Simulation summary

## 4H-SiC, O-N pair (O<sub>i</sub>–N<sub>C</sub>)
r2SCAN meta-GGA results
(+/-) defect level above the top of the valence band: 1.41 eV

## chalcopyrite GaAgSe<sub>2</sub> in I-42d, #122, Ga-site vacancy (V<sub>Ga</sub>)
HSE06 hybrid DFT results
remark: further charges may be stable
(2-/3-) defect level above the top of the valence band: 1.10 eV
(2-/3-) defect level below the bottom of the conduction band: 0.34 eV

## tetragonal Zn<sub>5</sub>TeSe<sub>4</sub> in I-4m2, #119, Te-site F (F<sub>Te</sub>)
DD-RSH-CAM results
(+/-) defect level above the top of the valence band: 1.81 eV
(+/-) defect level below the bottom of the conduction band: 0.80 eV

## CsTbZnSe3 in Cmcm, interstitial H
r2SCAN+rVV10 with HSE06 band edges results
remark: 4f levels left out
(+/-) defect level above the top of the valence band: 1.70 eV
(+/-) defect level below the bottom of the conduction band: 1.29 eV

## melilite-type MgSr<sub>2</sub>Ge<sub>2</sub>O<sub>7</sub>, H interstitial (H<sub>i</sub>)
r2SCAN with HSE06 band edges results
remark: further charges may be stable
(+/-) defect level above the top of the valence band: 4.01 eV
(+/-) defect level below the bottom of the conduction band: 1.48 eV

## orthorhombic Ni<sub>3</sub>Ta<sub>2</sub>S<sub>8</sub> in Pbam, #55, Ni-site Mn (Mn<sub>Ni</sub>), 4g (0.15, 0.27, 0)
r2SCAN with HSE06 band edges results
(+/0) defect level above the top of the valence band: 0.56 eV
(+/0) defect level below the bottom of the conduction band: 0.53 eV

## orthorhombic Ba<sub>2</sub>Si in Pnma, #62, Si-site vacancy (V<sub>Si</sub>)
HSE06 hybrid DFT results
remark: further charges may be stable
(2+/+) defect level above the top of the valence band: 0.29 eV
(2+/+) defect level below the bottom of the conduction band: 0.01 eV
(+/0) defect level above the top of the valence band: 0.30 eV
(+/0) defect level below the bottom of the conduction band: 0.00 eV

## CuHg2AlTe4 in Pmn21, Te vacancy, site 2a at 0 0.14 0.65
r2SCAN+rVV10 with HSE06 band edges results
(0/2-) defect level above the top of the valence band: 0.67 eV
(0/2-) defect level below the bottom of the conduction band: 0.34 eV

## tetragonal Ga<sub>2</sub>SiSe in I-42d, #122, Ga-site vacancy (V<sub>Ga</sub>)
r2SCAN with HSE06 band edges results
(+/-) defect level above the top of the valence band: 0.37 eV
(+/-) defect level below the bottom of the conduction band: 1.39 eV
(-/2-) defect level above the top of the valence band: 1.44 eV
(-/2-) defect level below the bottom of the conduction band: 0.31 eV
(2-/3-) defect level above the top of the valence band: 1.64 eV
(2-/3-) defect level below the bottom of the conduction band: 0.12 eV

## triclinic CaGe<sub>2</sub>O<sub>5</sub>, Ca-site Li (Li<sub>Ca</sub>)
HSE06 hybrid DFT results
remark: further charges may be stable
(0/-) defect level above the top of the valence band: 0.95 eV
(0/-) defect level below the bottom of the conduction band: 3.67 eV

## orthorhombic Rb<sub>2</sub>Te<sub>3</sub> in Pnma, #62, Te-site Br (Br<sub>Te</sub>), direct coordinates 0.01 0.25 0.7, Wyckoff symbol 4c
HSE06 hybrid DFT results
remark: further charges may be stable
(+/-) defect level above the top of the valence band: 0.65 eV
(+/-) defect level below the bottom of the conduction band: 0.73 eV

## AgMg2InSe4 in I-42m, In vacancy
HSE06 hybrid DFT results
remark: further charges may be stable
(2+/+) defect level above the top of the valence band: 0.42 eV
(2+/+) defect level below the bottom of the conduction band: 1.79 eV
(+/0) defect level above the top of the valence band: 0.79 eV
(+/0) defect level below the bottom of the conduction band: 1.42 eV

## tetragonal AlAg<sub>2</sub>BSe<sub>4</sub> in I-4, #82, Se-site vacancy (V<sub>Se</sub>)
DD-RSH-CAM results
(2+/0) defect level above the top of the valence band: 1.11 eV
(2+/0) defect level below the bottom of the conduction band: 1.68 eV
(0/-) defect level above the top of the valence band: 2.05 eV
(0/-) defect level below the bottom of the conduction band: 0.74 eV
(-/2-) defect level above the top of the valence band: 2.67 eV
(-/2-) defect level below the bottom of the conduction band: 0.12 eV

## Ba2LaTaO6 in C2/m, K on Ba's site
r2SCAN with HSE06 band edges results
(+/0) defect level above the top of the valence band: 0.81 eV
(+/0) defect level below the bottom of the conduction band: 4.29 eV
(0/-) defect level above the top of the valence band: 0.91 eV
(0/-) defect level below the bottom of the conduction band: 4.19 eV

## cubic GaLiK<sub>2</sub>F<sub>6</sub> in Fm-3m, #225, F-site vacancy (V<sub>F</sub>)
DD-RSH-CAM results
(+/0) defect level above the top of the valence band: 9.56 eV
(+/0) defect level below the bottom of the conduction band: 3.88 eV
(0/-) defect level above the top of the valence band: 9.96 eV
(0/-) defect level below the bottom of the conduction band: 3.49 eV

## rhombohedral GaCdSbSe in R3m, #160, Se-site vacancy (V<sub>Se</sub>)
r2SCAN+rVV10 with HSE06 band edges results
(0/-) defect level above the top of the valence band: 0.94 eV
(0/-) defect level below the bottom of the conduction band: 0.02 eV
(-/2-) defect level above the top of the valence band: 0.96 eV
(-/2-) defect level below the bottom of the conduction band: 0.01 eV

## orthorhombic TaScO<sub>4</sub> in Pnc2, #30, H interstitial (H<sub>i</sub>)
DD-RSH-CAM results
(+/0) defect level above the top of the valence band: 5.47 eV
(+/0) defect level below the bottom of the conduction band: 0.89 eV
(0/-) defect level above the top of the valence band: 5.50 eV
(0/-) defect level below the bottom of the conduction band: 0.85 eV

## orthorhombic NbLa<sub>3</sub>O<sub>4</sub>Se<sub>2</sub>F<sub>2</sub> in Pnma, #62, O-site vacancy (V<sub>O</sub>), direct coordinates 0.28 0.25 0.4, Wyckoff symbol 4c
DD-RSH-CAM results
remark: further charges may be stable; By its imaginary polar vibration the perfect crystal would distort at 0 K, and these numbers are for the undistorted form
(2+/+) defect level above the top of the valence band: 1.87 eV
(2+/+) defect level below the bottom of the conduction band: 1.39 eV
(+/0) defect level above the top of the valence band: 2.27 eV
(+/0) defect level below the bottom of the conduction band: 0.99 eV

## amorphous InGaZnO<sub>4</sub>, Zn-site Sn (Sn<sub>Zn</sub>), arithmetic mean over sites
r2SCAN meta-GGA results
remark: the same calculation in HSE06 failed its lab check; a learned potential made the glass
(2+/0) defect level above the top of the valence band: 1.80 eV

## CdS in P63mc, Cl on S's site, site 2a at 0 0 0.13
r2SCAN+rVV10 with HSE06 band edges results
(+/0) defect level above the top of the valence band: 2.14 eV
(+/0) defect level below the bottom of the conduction band: 0.03 eV

## orthorhombic Ag<sub>2</sub>GeO<sub>3</sub> in P2<sub>1</sub>2<sub>1</sub>2<sub>1</sub>, #19, Ag self-interstitial (Ag<sub>i</sub>)
r2SCAN with HSE06 band edges results
(+/0) defect level above the top of the valence band: 1.23 eV
(+/0) defect level below the bottom of the conduction band: 0.08 eV

## wurtzite AlN, Al-site Sc (Sc<sub>Al</sub>)
r2SCAN meta-GGA results
remark: at or just beyond a band edge in HSE06
(0/-) defect level above the top of the valence band: 5.12 eV

## Bi3In5S12 in C2/m, Bi vacancy, site 4i at 0.45 0 0.29
HSE06 hybrid DFT results
remark: further charges may be stable
(+/-) defect level above the top of the valence band: 0.99 eV
(+/-) defect level below the bottom of the conduction band: 1.10 eV
(-/3-) defect level above the top of the valence band: 0.99 eV
(-/3-) defect level below the bottom of the conduction band: 1.10 eV

## tetragonal Ga<sub>3</sub>CuAs<sub>2</sub>Te<sub>2</sub> in P-4m2, #115, Te on the As site (Te<sub>As</sub>)
r2SCAN+rVV10 with HSE06 band edges results
(+/0) defect level above the top of the valence band: 0.92 eV
(+/0) defect level below the bottom of the conduction band: 0.01 eV